orthorhombic BiSnY₂ [Cmcm, no. 63] / r2SCAN+rVV10 / interband ε2 (3 eV): 15 / interband ε2 (5 eV): 9.6
monoclinic CdNa₄Si₂Se₆ [C2, no. 5] / hybrid DFT (HSE06) / calculated band gap: 3.19 eV
TiPt2Al [P4/mmm], -2% biaxial strain in the (001) plane / DFT (PBEsol) / calculated band gap: 0.00 eV
GaAs, Mo interstitial migration, 2+ charge state, unpaired electrons: 2 / hybrid DFT (HSE06) (remark: If the spin changes on the way, to 4 unpaired electrons, the barrier in r2SCAN could be as low as 1.17 eV; If the spin changes on the way, to 4 unpaired electrons, the barrier in HSE06 could be as low as 1.20 eV) / migration barrier (in all three dimensions): 1.53 eV
SrGa4O7 [C2/c], at 600 K / DFT (r2SCAN) / cubic forces at classical thermal displacements percent of harmonic: 23 / four phonon percent of heat carrying phonons scattering: 21 / tunnelling percent of conductivity: 23
orthorhombic ZnTaTi [Cmme, no. 67] / DFT (r2SCAN) / field gradient Vzz (Ti): 1.34 ×10²¹ V/m² / field gradient's asymmetry (Ti): 0.69 / quadrupole coupling size (Ti): 8.02 MHz / highest NQR line (Ti): 1.63 MHz / field gradient Vzz (Ta): -14.4 ×10²¹ V/m² / field gradient's asymmetry (Ta): 0.13
monoclinic MgTl₂Cs₂Br₆ [C2/m, no. 12] / hybrid DFT (HSE06) / calculated least direct gap: 4.02 eV / calculated band gap with spin-orbit coupling: 3.77 eV / calculated least direct gap with spin-orbit coupling: 3.79 eV
KBaPO4 [Pnma], holes / HSE06 with spin–orbit coupling (remark: The holes are so heavy that they may hop rather than move in bands, which the calculation assumes) / Seebeck coefficient at 900 K (doping 1e+18 per cm³): 860 μV/K / Seebeck coefficient at 900 K (doping 1e+19 per cm³): 661 μV/K / Seebeck coefficient at 900 K (doping 1e+20 per cm³): 463 μV/K / Seebeck coefficient at 900 K (doping 1e+21 per cm³): 264 μV/K